First-principles data

crystal	space group	functional	remark	result
barium disilicate (BaSi2O5)	Pmn21	r2SCAN	-	magnetic moment 0.00 μB per atom
MnIrP	Pnma	r2SCAN	-	volumetric mass density 11.21 g/cm^3; energy relative to competing phases 15 meV atom⁻¹; cohesive energy per atom 5.19 eV atom⁻¹; total DOS at the Fermi energy 0.41 per eV per atom
YBi2O4Cl	P4/mmm	r²SCAN+D4	-	volumetric mass density 7.62 g/cm^3; energy relative to competing phases -84 meV atom⁻¹
crystal of SnS with sodium doping of 10^18.3 per cm³, thermally annealed at 275 °C following 400 °C growth at anion share 1 under hydrogen at 10^−2.5 bar	-	VASP (PBEsol)	hydrogen from H2 or its compound with the anion, whichever gives it the lower chemical potential	log₁₀ of the valence-band hole concentration in cm⁻³ 19.39; solute supersaturation Δμ -0.446 eV